DFT results

Q: What does r2SCAN+rVV10 give for GeNTe [Cm]?
A: The CB effective mass mn* within the layers is 0.26 m_e, the electron density-of-states effective mass is 2.0 m_e, the effective DOS Nc (T = 300 K) is 7.3e+19 per cm³, the energy separation to the next conduction band is 0.41 eV, the hole effective mass is 3.1 m_e and the in-plane hole effective mass is 2.5 m_e.

Q: What does r2SCAN+rVV10 give for TlTaOBr2Cl2 [C2, #5]?
A: The CB effective mass mn* within the layers is 0.65 m_e, the electron density-of-states effective mass is 2.8 m_e, the effective DOS Nc (T = 300 K) is 1.2e+20 per cm³, the energy separation to the next conduction band is 2.20 eV, the hole effective mass is 0.65 m_e and the in-plane hole effective mass is 0.58 m_e.

Q: What does r2SCAN+rVV10 give for PuS2Br2 [C2/m, #12]?
A: The CB effective mass mn* within the layers is 46 m_e, the electron density-of-states effective mass is 16 m_e, the effective DOS Nc (T = 300 K) is 1.7e+21 per cm³, the E(next same-spin CB) − E(lowest CB) is 0.04 eV, the hole effective mass is 7.9 m_e and the in-plane hole effective mass is 13 m_e.

Q: What does r2SCAN+rVV10 give for GeSiS3 [P21/c]?
A: The CB effective mass mn* within the layers is 0.61 m_e, the electron density-of-states effective mass is 0.61 m_e, the effective DOS Nc (T = 300 K) is 1.2e+19 per cm³, the energy separation to the next conduction band is 0.63 eV, the hole effective mass is 1.9 m_e and the in-plane hole effective mass is 1.4 m_e.